Computed values

When conduction electrons in tetragonal CuNdOTe (space group P4/nmm, No. 129) is calculated with r2SCAN+SOC, the highest power factor over relaxation time (300 K) is 18 ×10¹⁰ W/(m K² s), the highest power factor over relaxation time (600 K) is 47 ×10¹⁰ W/(m K² s) and the highest power factor over relaxation time (900 K) is 74 ×10¹⁰ W/(m K² s).
When tetragonal Al$_6$CrTi (space group P4/mmm, No. 123) is calculated with DFT-r2SCAN, the field gradient Vzz (Ti) is -0.69 ×10²¹ V/m², the field gradient's asymmetry (Ti) is 0.00, the quadrupole coupling size (Ti) is 4.15 MHz, the highest NQR line (Ti) is 0.889 MHz, the field gradient Vzz (Cr) is 0.49 ×10²¹ V/m² and the field gradient's asymmetry (Cr) is 0.00.
We ran HSE06+SOC on positive charge carriers (holes) in monoclinic CdSeTeZn (space group Cc, No. 9) and found that its Seebeck coefficient at 900 K (doping 1e+18 per cm³) is 631 μV/K, its Seebeck coefficient at 900 K (doping 1e+19 per cm³) is 434 μV/K, its Seebeck coefficient at 900 K (doping 1e+20 per cm³) is 248 μV/K and its Seebeck coefficient at 900 K (doping 1e+21 per cm³) is 102 μV/K.
We ran r2SCAN with HSE06 band edges on an interstitial tantalum atom in baddeleyite (O$_2$Zr) (remark: further charges may be stable) and found that its emission width at 300 K (electron capture at charge +5) is 0.65 eV.